## hexagonal dicobalt germanide (P63/mmc)
GGA-PBE results
conventional cell volume (Z = 2): 69.37 Å³
volume per atom: 11.56 Å³

## sulphur (S) (P3221)
LDA results
remark: doubtful: it relaxed to a cell whose proportions differ from the given one's by over 8%
volume of the conventional unit cell: 62.21 Å³
number of atoms in the cell: 3
volume per atom: 20.74 Å³

## AcAsS (P4mm)
r2SCAN+D4 results
unit cell volume (12 atoms): 314.2 Å³

## Hf3SiO8 (C2/m)
PET-OMAD-S (machine-learned potential) results
volume of the conventional unit cell (24 atoms): 267.0 Å³
volume per atom: 11.13 Å³

## AlTiAu2 (P4/mmm)
SevenNet-l3i5 (machine-learned potential) results
conventional cell volume (4 atoms): 67.78 Å³
volume per atom: 16.95 Å³

## LiSnP (P63mc)
optPBE-vdW results
volume of the unit cell (6 atoms): 132.1 Å³

## IrCa2Si (P21/m)
r²SCAN results
unit cell volume: 193.4 Å³
number of formula units Z: 2
volume per atom: 24.18 Å³

## AlScMgO4 (R3m)
r²SCAN results
cell volume V (hexagonal axes, Z = 3): 225.8 Å³
volume per atom: 10.75 Å³

## Li3Bi (P63/mmc)
LDA results
unit cell volume (Z = 2): 157.7 Å³

## GeSi5 (I-4m2)
PET-MAD-S 1.6 (machine-learned potential) results
unit cell volume: 246.8 Å³
number of formula units Z: 2
volume per atom: 20.56 Å³

## Bi3AlSe6 (R3m)
PET-OMAD-S+D3(BJ) (machine-learned potential) results
conventional cell volume (hexagonal axes, 30 atoms): 739.2 Å³

## V2ScK2RbO8 (P-3m1)
r²SCAN results
cell volume: 217.3 Å³
number of formula units Z: 1

## Al2Ca3Sb4 (Pnnm)
HSE results
unit-cell volume (Z = 2): 527.0 Å³
volume per atom: 29.28 Å³

## YInSc2N4 (R-3m)
PET-OMAD-S (machine-learned potential) results
volume of the unit cell (hexagonal axes): 294.3 Å³
number of atoms in the cell: 24
volume per atom: 12.26 Å³

## ordered GeSe0.25Te0.75 (Pm)
r2SCAN+rVV10 results
unit-cell volume: 211.1 Å³
number of atoms in the cell: 8
volume per atom: 26.38 Å³

## KO8 (F222)
LDA results
cell volume: 484.6 Å³
number of atoms in the cell: 36

## AlIn2P3 (I-4m2)
GGA-PBEsol results
volume of the conventional unit cell: 283.2 Å³
number of formula units Z: 2

## PbGe2Si9C12 (P3m1)
GFN1-xTB (tight binding) results
conventional cell volume (24 atoms): 283.2 Å³
volume per atom: 11.80 Å³

## SrCoO6Br (P312)
HSE results
unit-cell volume (9 atoms): 110.5 Å³

## zinc metagermanate (ZnGeO3) (C2/c)
MACE-MPA-0 (machine-learned potential) results
volume of the conventional unit cell: 498.5 Å³
number of formula units Z: 8

## Co4Sc5Si (P4/mmm)
SevenNet-l3i5 (machine-learned potential) results
cell volume V (Z = 1): 159.0 Å³

## PdCuBa4O6 (C2/m)
HSE results
unit cell volume: 412.0 Å³
number of formula units Z: 2
volume per atom: 17.17 Å³

## MoCu (P4/mmm)
LDA results
unit cell volume (2 atoms): 25.97 Å³
volume per atom: 12.98 Å³

## AlLuN2 (P4/mmm)
GGA-PBE results
conventional cell volume: 46.13 Å³
number of formula units Z: 1

## Sr5CaZn6 (Cmmm)
GGA-PBEsol results
unit-cell volume (24 atoms): 653.7 Å³

## Al3Pd5 (Cmmm)
GGA-PBEsol results
volume of the unit cell: 226.2 Å³
number of atoms in the cell: 16
volume per atom: 14.14 Å³

## Ba2SrO3 (Immm)
r²SCAN results
cell volume V: 238.7 Å³
number of atoms in the cell: 12

## CuH4WNS4 (I-4)
MACE-MPA-0+D3(BJ) (machine-learned potential) results
cell volume V: 352.6 Å³
number of atoms in the cell: 22

## InAg2TlCl6 (R-3)
r²SCAN results
unit-cell volume (hexagonal axes, Z = 3): 880.7 Å³

## Ti6BP2 (P-62m)
HSE results
unit-cell volume: 123.8 Å³
number of atoms in the cell: 9

## AuRh2La2 (P4/mbm)
r2SCAN+D3(BJ) results
cell volume V (Z = 2): 218.3 Å³

## ordered AlP0.5As0.5 (P3m1)
MACE-MPA-0 (machine-learned potential) results
cell volume (4 atoms): 88.24 Å³
volume per atom: 22.06 Å³